Simulation summary

Crystal & Space group & Theory & Result \\
\hline
NbAlTe$_{2}$Br$_{5}$ & C2/m, #12 & r²SCAN+rVV10 & cell volume 1195 Å³; number of atoms in the cell 36; volume per atom 33.20 Å³ \\
Ta$_{2}$Y$_{3}$N$_{5}$O$_{2}$ & I4/mmm, #139 & rMS-RPBEl & unit cell volume (Z = 2) 322.8 Å³ \\
ordered Ba$_{0.25}$Ca$_{0.75}$Si$_{2}$ & R32, #155 & r²SCAN+rVV10+SOC & volume of the conventional unit cell (hexagonal axes, 36 atoms) 802.0 Å³ \\
Al$_{4}$RuOs & C2/m, #12 & GGA-PBEsol & volume of the conventional unit cell 165.2 Å³; number of formula units Z 2; volume per atom 13.77 Å³ \\
SnCd$_{2}$K$_{2}$P & P4mm, #99 & r²SCAN & unit cell volume (6 atoms) 172.3 Å³ \\
ZnSbBr & Cmcm, #63 & rev-vdW-DF2 & volume of the conventional unit cell (Z = 4) 364.3 Å³ \\
Ca2MgAsN & P21/m & r²SCAN & unit cell volume (Z = 2) 201.5 Å³ \\
MgLiSbO$_{4}$ & Imma, #74 & HSE & unit cell volume (28 atoms) 317.0 Å³ \\